Computed values

| Crystal | Symmetry | Theory | Site moments (Fe) [μB] |
|---|---|---|---|
| intermetallic FeNi3Pd6 | P2_1/m | r2SCAN | 3.46 |